DFT-HSE06 predicts that KPdCr2O8 in P-3 has a maximum absolute local magnetic moment on Pd (atomic-sphere integration) of 0.55 μB.
DFT-HSE06 predicts that Ac2NiSnO6 in P21/c has a maximum absolute local magnetic moment on Ni (atomic-sphere integration) of 1.72 μB.
DFT-HSE06 predicts that Cs3CrF7 in Pbam has a maximum absolute local magnetic moment on Cr (atomic-sphere integration) of 1.64 μB.
DFT-HSE06 predicts that BaInF6 in P2/c has a maximum absolute local magnetic moment on F (atomic-sphere integration) of 0.47 μB.
DFT-HSE06 predicts that Ni2V3W(PO4)6 in P1 has a maximum absolute local magnetic moment on Ni (atomic-sphere integration) of 1.78 μB, a maximum absolute local magnetic moment on V (atomic-sphere integration) of 1.52 μB and a maximum absolute local magnetic moment on W (atomic-sphere integration) of 0.43 μB.
DFT-HSE06 predicts that YbCoB5O10 in P21/c has a maximum absolute local magnetic moment on Co (atomic-sphere integration) of 2.62 μB and a maximum absolute local magnetic moment on Yb (atomic-sphere integration) of 0.99 μB.
DFT-HSE06 predicts that Mn2MoO6 in P42/mnm has a maximum absolute local magnetic moment on Mn (atomic-sphere integration) of 3.26 μB and a maximum absolute local magnetic moment on Mo (atomic-sphere integration) of 0.42 μB.
DFT-HSE06 gives FeGaIrO6 in P-31c a maximum absolute local magnetic moment on Fe (atomic-sphere integration) of 4.07 μB, a maximum absolute local magnetic moment on Ir (atomic-sphere integration) of 1.12 μB and a maximum absolute local magnetic moment on O (atomic-sphere integration) of 0.22 μB.
DFT-HSE06 gives Rb4IrO6 in R-3c a maximum absolute local magnetic moment on O (atomic-sphere integration) of 0.37 μB and a maximum absolute local magnetic moment on Ir (atomic-sphere integration) of 0.29 μB.
DFT-HSE06 predicts that InTi4Se8 in F-43m has a maximum absolute local magnetic moment on Ti (atomic-sphere integration) of 0.68 μB.
DFT-HSE06 gives NiAlW2O8 in P1 a maximum absolute local magnetic moment on Ni (atomic-sphere integration) of 1.67 μB and a maximum absolute local magnetic moment on W (atomic-sphere integration) of 0.36 μB.
DFT-HSE06 gives K2NiBr5 in P4/mmm a maximum absolute local magnetic moment on Ni (atomic-sphere integration) of 1.29 μB.